{"compound": "Zn3SeTe2", "space_group": "I-4m2", "method": "LDA", "cell volume V [Å³]": 301.5, "number of atoms in the cell": 12}
{"compound": "LaZnFe2O6", "space_group": "Pm", "method": "r2SCAN+U", "unit cell volume (Z = 2) [Å³]": 224.8}
{"compound": "Sr2TiRuO6", "space_group": "P4/mmm", "method": "r2SCAN", "conventional cell volume (10 atoms) [Å³]": 120.4}
{"compound": "NbNi4Zn", "space_group": "F-43m", "method": "r2SCAN", "unit cell volume (Z = 4) [Å³]": 289.7}
{"compound": "Mg12AsTe10Br", "space_group": "P-42m", "method": "r2SCAN+rVV10", "volume of the conventional unit cell (24 atoms) [Å³]": 781.0}
{"compound": "AgZn2AlO4", "space_group": "I-42m", "method": "r2SCAN", "cell volume [Å³]": 193.8, "number of formula units Z": 2}
{"compound": "LaSnHfAs3", "space_group": "P21/m", "method": "PET-MAD-S 1.6 (machine-learned potential)", "unit-cell volume [Å³]": 291.4, "number of formula units Z": 2, "volume per atom [Å³]": 24.29}
{"compound": "Er3Cu4Si4", "space_group": "Immm", "method": "r2SCAN", "cell volume V [Å³]": 357.7, "number of atoms in the cell": 22}
{"compound": "Sc4Np4O11", "space_group": "Pm", "method": "r2SCAN", "unit cell volume (19 atoms) [Å³]": 258.2}
{"compound": "Sn6O", "space_group": "P-31m", "method": "WC", "unit cell volume [Å³]": 170.4, "number of formula units Z": 1}
{"compound": "Mg3HgTe2Se2", "space_group": "Cmm2", "method": "PBE0", "cell volume [Å³]": 485.7, "number of formula units Z": 2}
{"compound": "Al2B4SbAs5", "space_group": "Cm", "method": "r2SCAN", "cell volume V (Z = 2) [Å³]": 415.6}
{"compound": "Sr2MgB2S6", "space_group": "C2/m", "method": "PET-OMAD-S+D3(BJ) (machine-learned potential)", "conventional cell volume (Z = 2) [Å³]": 433.1, "volume per atom [Å³]": 19.69}
{"compound": "Pd3PtTe4", "space_group": "C2/m", "method": "r2SCAN", "unit cell volume (16 atoms) [Å³]": 348.6}
{"compound": "FePd2Al4", "space_group": "R-3m", "method": "PBEsol", "volume of the unit cell (hexagonal axes) [Å³]": 304.0, "number of formula units Z": 3}
{"compound": "YGaN2", "space_group": "R-3m", "method": "PET-OMat-S (machine-learned potential)", "unit cell volume (hexagonal axes) [Å³]": 146.6, "number of formula units Z": 3}